Computed values

With r2SCAN+rVV10 with HSE06 band edges, we obtain for F on S's site in CuScSb2S5 (Cmc21) (site 4a at 0 0.15 0.43) a ZPL (h⁺ capture at q = -1) of 0.97 eV and a classical hole capture barrier from the configuration coordinate diagram (initial charge -1) of 0.06 eV.

Calculations on the (10-14) face of V-Cr-Al compound VCrAl (#164) with r2SCAN yield a work function of 4.10 eV.